{"compound": "HfAu3Al", "space_group": "Pm-3m, cubic", "method": "r2SCAN", "states at Fermi level with spin-orbit coupling [per eV per atom]": 0.43}
{"compound": "LiGa2NbO6", "space_group": "C2/c, monoclinic", "method": "r2SCAN", "energy above hull [meV/atom]": 48, "cohesive energy [eV/atom]": 5.48, "density [g/cm³]": 4.93}